Calculated properties

| crystal | symmetry | system | functional | result |
|---|---|---|---|---|
| CeEuPt₂Ge₄ | #38 | - | DFT (r2SCAN) | volume 20.8 Å³/atom |
| Mn₂SnS₄ | #65 | under +0.75% shear between [010] and [100] | AM05 | net moment 0.00 μB/atom |
| MgHg₃Se₄ | #121 | - | hybrid DFT (HSE06) | calculated band gap 0.78 eV |
| HfNb₂Ir | #216 | - | DFT (r2SCAN) | nearest neighbours (Hf–Ir) 2.82 Å; nearest neighbours (Hf–Nb) 2.82 Å; nearest neighbours (Nb–Nb) 2.82 Å |
| Ag3NiF6 | P21/c | - | r²SCAN+U | energy of formation -1.56 eV/atom |
| MgY₂Co₂ | #71 | 1.5 GPa | DFT (r2SCAN) | lowest optical phonon at the zone centre (negative if imaginary) 123.5 cm⁻¹ |
| Hf4BP3 | Pm-3m | at 1.5 GPa | PBEsol+SOC | density of states within about 0.2 eV of the Fermi level 0.367 states/eV per atom |
| Ta₂NbGeSi₅ | #5 | - | DFT-PBEsol | lowest optical phonon at the zone centre (negative if imaginary) 108.8 cm⁻¹; electron-phonon coupling constant λ 0.408; electrons' mean free path at 300 K 6.803 nm |
| C₉H₁₀BrNO₄S | #2 | - | r²SCAN+rVV10 | mean Bader basin volume (C) 9.6 Å³; mean Bader basin volume (H) 5.8 Å³; mean Bader basin volume (O) 16.8 Å³; mean Bader basin volume (N) 13.4 Å³; mean Bader basin volume (S) 5.6 Å³; mean Bader basin volume (Br) 39.0 Å³ |
| PdZrF₆ | #225 | - | DFT (r2SCAN) | mean electron mass 32.00 m_e |
| BiAsTe3 | P21/m | - | DFT-PBEsol | volume 31.9 Å³/atom |
| NaAg₂OsCl₈ | #10 | - | r²SCAN+rVV10 | resistivity times mean free path along worst axis 418 ×10⁻¹⁶ Ω m² |